Calculated properties

NaPd2Ge2 in I4/mmm | r2SCAN | Pd-4d N(EF) per eV per Pd atom 0.28 | Ge-4s N(EF) per eV per Ge atom 0.050 | Ge-4p N(EF) per eV per Ge atom 0.48